Simulation summary

formula & symmetry & method & result & expt. \\
\hline
Ba2SrZn6 & P6/mmm & r²SCAN & energy above the ground-state hull 23 meV/atom; cohesive energy E$_c$ 1.84 eV atom⁻¹; Fermi-level density of states 0.69 per eV per atom; Sommerfeld constant without mass enhancement 14.76 mJ/(mol K²); density 5.11 g/cm3 & - \\
Rh$_4$PdGa$_5$ & P4/mmm & r²SCAN & energy above the ground-state hull 28 meV/atom; cohesive energy E$_c$ 4.69 eV atom⁻¹; Fermi-level density of states 0.32 per eV per atom; Sommerfeld constant without mass enhancement 7.6 mJ/(mol K²); density 10.46 g/cm3 & - \\
Ti$_2$FeNi & P4/mmm & r²SCAN & energy above the ground-state hull 36 meV/atom; cohesive energy E$_c$ 4.95 eV atom⁻¹; Fermi-level density of states 0.87 per eV per atom; Sommerfeld constant without mass enhancement 8.16 mJ/(mol K²); density 6.55 g/cm3 & - \\
La$_2$MgPt$_4$Sn$_3$ & P-4m2 & r²SCAN & energy above the ground-state hull 44 meV/atom; cohesive energy E$_c$ 5.19 eV atom⁻¹; Fermi-level density of states 0.48 per eV per atom; Sommerfeld constant without mass enhancement 11.3 mJ/(mol K²); density 10.65 g/cm3; ΔE$_f$ with SOC -0.955 eV atom⁻¹ & - \\
Mn$_2$Au$_8$Zn & C2/m & r²SCAN & energy above the ground-state hull 26 meV/atom; cohesive energy E$_c$ 3.41 eV atom⁻¹; Fermi-level density of states 0.26 per eV per atom; Sommerfeld constant without mass enhancement 6.8 mJ/(mol K²); density 15.71 g/cm3; ΔE$_f$ with SOC -0.206 eV atom⁻¹ & - \\
Ti$_6$FeCo$_5$ & Cmmm & r²SCAN & energy above the ground-state hull 0.0 meV/atom; cohesive energy E$_c$ 5.08 eV atom⁻¹; Fermi-level density of states 0.55 per eV per atom; Sommerfeld constant without mass enhancement 15.6 mJ/(mol K²); density 6.63 g/cm3 & - \\
U$_2$OsAl$_3$ & P6$_3$/mmc & r²SCAN & energy above the ground-state hull 0.0 meV/atom; cohesive energy E$_c$ 5.37 eV atom⁻¹; Fermi-level density of states 0.83 per eV per atom; Sommerfeld constant without mass enhancement 11.76 mJ/(mol K²); density 10.97 g/cm3; ΔE$_f$ with SOC -0.423 eV atom⁻¹ & density 11.65 g/cm³ (MgZn2 type (C14), X-ray density) \\
TaFe$_4$Ag & F-43m & r²SCAN & energy above the ground-state hull 164 meV/atom; cohesive energy E$_c$ 4.79 eV atom⁻¹; Fermi-level density of states 1.17 per eV per atom; Sommerfeld constant without mass enhancement 16.62 mJ/(mol K²); density 10.54 g/cm3; ΔE$_f$ with SOC 0.120 eV atom⁻¹ & - \\
CaLa$_3$S$_4$ & Pm-3m & r2SCAN+rVV10 & energy above the ground-state hull 38 meV/atom; cohesive energy E$_c$ 5.83 eV atom⁻¹; Fermi-level density of states 0.42 per eV per atom; Sommerfeld constant without mass enhancement 8.00 mJ/(mol K²); density 4.90 g/cm3 & - \\
Ba$_2$Pt$_6$AlGe & C2/m & r²SCAN & energy above the ground-state hull 67 meV/atom; cohesive energy E$_c$ 5.37 eV atom⁻¹; Fermi-level density of states 0.34 per eV per atom; Sommerfeld constant without mass enhancement 7.9 mJ/(mol K²); density 11.71 g/cm3; ΔE$_f$ with SOC -0.762 eV atom⁻¹ & - \\
Pt$_9$Ga$_2$Sb & P4/mmm & r²SCAN & energy above the ground-state hull 28 meV/atom; cohesive energy E$_c$ 5.33 eV atom⁻¹; Fermi-level density of states 0.44 per eV per atom; Sommerfeld constant without mass enhancement 12.6 mJ/(mol K²); density 18.03 g/cm3; ΔE$_f$ with SOC -0.346 eV atom⁻¹ & - \\
LaCo2AlC & Cmcm & r²SCAN & energy above the ground-state hull 139 meV/atom; cohesive energy E$_c$ 5.13 eV atom⁻¹; Fermi-level density of states 0.56 per eV per atom; Sommerfeld constant without mass enhancement 6.55 mJ/(mol K²); density 6.48 g/cm3 & - \\
CaIr$_{12}$B$_6$ & R-3m & r²SCAN & energy above the ground-state hull 77 meV/atom; cohesive energy E$_c$ 6.82 eV atom⁻¹; Fermi-level density of states 0.67 per eV per atom; Sommerfeld constant without mass enhancement 29.8 mJ/(mol K²); density 16.32 g/cm3; ΔE$_f$ with SOC -0.243 eV atom⁻¹ & - \\
La2Ir7Al12 & P-6 & r²SCAN & energy above the ground-state hull 17 meV/atom; cohesive energy E$_c$ 5.73 eV atom⁻¹; Fermi-level density of states 0.20 per eV per atom; Sommerfeld constant without mass enhancement 9.9 mJ/(mol K²); density 9.32 g/cm3; ΔE$_f$ with SOC -0.920 eV atom⁻¹ & - \\
Ti$_6$CuGa$_2$ & P-62m & r²SCAN & energy above the ground-state hull 51 meV/atom; cohesive energy E$_c$ 4.48 eV atom⁻¹; Fermi-level density of states 0.67 per eV per atom; Sommerfeld constant without mass enhancement 14.31 mJ/(mol K²); density 5.59 g/cm3 & - \\
Ca$_2$Al$_2$Ge$_3$ & C2/m & r²SCAN & energy above the ground-state hull 41 meV/atom; cohesive energy E$_c$ 3.80 eV atom⁻¹; Fermi-level density of states 0.31 per eV per atom; Sommerfeld constant without mass enhancement 5.11 mJ/(mol K²); density 3.68 g/cm3 & - \\